Computed values

| crystal | symmetry | system | method | result | lab value |
|---|---|---|---|---|---|
| gamma-GeTe | Pnma, no. 62 | 4 GPa | mBEEF | reflectance at 589 nm 79.78 %; 193 nm refractive index 1.909; extinction coefficient at 193 nm 1.831 | GeTe (R3m) at ambient pressure: refractive index = 6 (polycrystal, 298 K, zero-frequency limit, electronic part only) |
| YLuH$_2$O$_2$S$_2$ | Pm, no. 6 | - | HSE06+BSE | reflectance at 589 nm 15.85 %; 589 nm refractive index 2.323 | - |
| Bi$_2$Te$_3$ | I4$_1$md, no. 109 | - | DFT (PBEsol) | reflectance at 589 nm 52.63 %; 589 nm refractive index 4.700; extinction coefficient at 589 nm 2.683; 193 nm refractive index 1.035; extinction coefficient at 193 nm 1.683 | Bi2Te3 (phase not stated): refractive index = 9.2 (mean over infrared transmission region) |
| YFeGa | P4/nmm | - | DFT (r2SCAN) | reflectance at 589 nm 48.47 %; 589 nm refractive index 2.586; 193 nm refractive index 1.564; extinction coefficient at 193 nm 1.903 | - |